## WCo7 (Fm-3m)
r²SCAN + spin-orbit coupling results
orbital moments (spins along a, W): 0.020 μB

## TaVRuAl (#216)
r²SCAN + spin-orbit coupling results
orbital moments (spins along a, Ta): 0.019 μB
orbital moments (spins along a, V): -0.050 μB
orbital moments (spins along a, Ru): 0.004 μB